compound, symmetry, case, theory, remark, result, experimental value
cubic K2NiFe(CN)6, -, -, DFT-r2SCAN, has imaginary modes, min. phonon freq. (imag. as negative) -71 1/cm; phonon cut-off frequency ν_max 2207 1/cm, -
3R-gallium selenide(0001) surface, -, "Se-terminated, with Ga beneath, from the bulk band edges", r2SCAN+rVV10, -, surface electron affinity (EA) 3.84 eV, GaSe (phase not stated): surface electron affinity = 3.35 eV
lanthanum osmium zinc carbide (LaOs2Zn2C), P4/mmm, -, optB88-vdW, -, density of states N(E) averaged over approximately E_F ± 0.2 eV 0.564 states/eV per atom, -
barium iron tantalate (Ba2FeTaO6), Fm-3m, -, r2SCAN+U, -, phonon cut-off frequency ν_max 792 1/cm; arithmetic mean of the phonon frequencies 299 1/cm; equivalent Debye temperature for the first phonon frequency moment 574 K; maximum phonon gap width Δω_max 107 1/cm; vibrational zero-point energy 55.6 meV/atom; heat capacity per unit mass at constant volume and 298 K 0.337 J/(g K), -